Calculated properties

We ran r2SCAN on LaPd2SnP (P4/nmm) and found that its absorptive part of the interband relative permittivity at 0.5 eV is 48, its absorptive part of the interband relative permittivity at 0.75 eV is 36, its absorptive part of the interband relative permittivity at 1 eV is 23, its absorptive part of the interband relative permittivity at 1.25 eV is 18, its absorptive part of the interband relative permittivity at 1.5 eV is 15 and its absorptive part of the interband relative permittivity at 2 eV is 14.

We ran r2SCAN on B19 TiPt (101) (outermost layer Ti, subsurface Pt) and found that its surface energy γ is 2.44 J m⁻².